Computed values

According to PBEsol, quasi-harmonic to first order, at constant pressure, with the electrons' part, if any, brannerite-type cadmium metavanadate (CdV2O6) [C2/m] has an isobaric heat capacity Cp at 300 K (PBEsol) of 171.0 J/(mol K).
At the PBEsol, quasi-harmonic to first order, at constant pressure level, ScCuAl [P-62m] shows an isobaric heat capacity Cp at 300 K (PBEsol) of 70.8 J/(mol K).
According to PBEsol, quasi-harmonic to first order, at constant pressure, with the electrons' part, if any, tetragonal sodium copper phosphide NaCu₄P₂ [P4₂/mnm] has an isobaric heat capacity Cp at 300 K (PBEsol) of 166.6 J/(mol K).
According to PBEsol, quasi-harmonic to first order, at constant pressure, Zn5Al [Cmmm] has an isobaric heat capacity Cp at 300 K (PBEsol) of 154.8 J/(mol K).
According to PBEsol, quasi-harmonic to first order, at constant pressure, hexagonal gadolinium tantalum beryllium boride GdTa₂BeB₅ [P6₃/mmc] has an isobaric heat capacity Cp at 300 K (PBEsol) of 150.3 J/(mol K).
At the PBEsol, quasi-harmonic to first order, at constant pressure level, cubic calcium ruthenium hydride Ca₂RuH₆ [Fm3̄m] shows an isobaric heat capacity Cp at 300 K (PBEsol) of 115.2 J/(mol K).
At the PBEsol, quasi-harmonic to first order, at constant pressure, with the electrons' part, if any level, rhombohedral calcium gadolinium niobium nitride Ca₃Gd₂Nb₅N₁₀ [R3̄m] shows an isobaric heat capacity Cp at 300 K (PBEsol) of 406 J/(mol K).
At the PBEsol, quasi-harmonic to first order, at constant pressure, with the electrons' part, if any level, filled skutterudite LaOs₄P₁₂ [Im3̄] shows an isobaric heat capacity Cp at 300 K (PBEsol) of 367 J/(mol K).
At the PBEsol, quasi-harmonic to first order, at constant pressure, with the electrons' part, if any level, titanium tin carbide MAX phase (Ti2SnC) shows an isobaric heat capacity Cp at 300 K (PBEsol) of 83.2 J/(mol K).
At the PBEsol, quasi-harmonic to first order, at constant pressure, with the electrons' part, if any level, chalcopyrite CuBS₂ shows an isobaric heat capacity Cp at 300 K (PBEsol) of 78.8 J/(mol K).
At the PBEsol, quasi-harmonic to first order, at constant pressure, with the electrons' part, if any level, orthorhombic TbAl₄ intermetallic [Imma] shows an isobaric heat capacity Cp at 300 K (PBEsol) of 117.0 J/(mol K).
At the PBEsol, quasi-harmonic to first order, at constant pressure, with the electrons' part, if any level, Li2LaIn [Fm-3m] shows an isobaric heat capacity Cp at 300 K (PBEsol) of 94.4 J/(mol K).
According to PBEsol, quasi-harmonic to first order, at constant pressure, with the electrons' part, if any, tetragonal niobium beryllium boride NbBe₂B₂ [I4/mmm] has an isobaric heat capacity Cp at 300 K (PBEsol) of 82.5 J/(mol K).
According to PBEsol, quasi-harmonic to first order, at constant pressure, hexagonal ytterbium cadmium germanide YbCdGe [P6̄2m] has an isobaric heat capacity Cp at 300 K (PBEsol) of 76.2 J/(mol K).
At the PBEsol, quasi-harmonic to first order, at constant pressure, with the electrons' part, if any level, Yb2TlPb2 [Cmmm] shows an isobaric heat capacity Cp at 300 K (PBEsol) of 132.0 J/(mol K).
At the PBEsol, quasi-harmonic to first order, at constant pressure level, Cs4SrCl6 [R-3c] shows an isobaric heat capacity Cp at 300 K (PBEsol) of 289 J/(mol K).
At the PBEsol, quasi-harmonic to first order, at constant pressure, with the electrons' part, if any level, Ca3Zn4Ga7 [Immm] shows an isobaric heat capacity Cp at 300 K (PBEsol) of 351 J/(mol K).
According to PBEsol, quasi-harmonic to first order, at constant pressure, with the electrons' part, if any, Sc2Os3Al [P63/mmc] has an isobaric heat capacity Cp at 300 K (PBEsol) of 145.8 J/(mol K).
According to PBEsol, quasi-harmonic to first order, at constant pressure, with the electrons' part, if any, hexagonal zirconium niobium tin boride Zr₃Nb₂Sn₃B [P6₃/mcm] has an isobaric heat capacity Cp at 300 K (PBEsol) of 208.8 J/(mol K).
At the PBEsol, quasi-harmonic to first order, at constant pressure level, tetragonal TbOsPO [P4/nmm] shows an isobaric heat capacity Cp at 300 K (PBEsol) of 86.8 J/(mol K).
According to PBEsol, quasi-harmonic to first order, at constant pressure, cubic TaTc intermetallic [Pm3̄m] has an isobaric heat capacity Cp at 300 K (PBEsol) of 47.4 J/(mol K).
At the PBEsol, quasi-harmonic to first order, at constant pressure, with the electrons' part, if any level, orthorhombic lanthanum rhodium antimonide LaRhSb [Pnma] shows an isobaric heat capacity Cp at 300 K (PBEsol) of 76.2 J/(mol K).
At the PBEsol, quasi-harmonic to first order, at constant pressure level, orthorhombic yttrium aluminum silicide YAlSi [Cmcm] shows an isobaric heat capacity Cp at 300 K (PBEsol) of 69.6 J/(mol K).
At the PBEsol, quasi-harmonic to first order, at constant pressure, with the electrons' part, if any level, cubic LaPt intermetallic [Fm3̄m] shows an isobaric heat capacity Cp at 300 K (PBEsol) of 50.4 J/(mol K).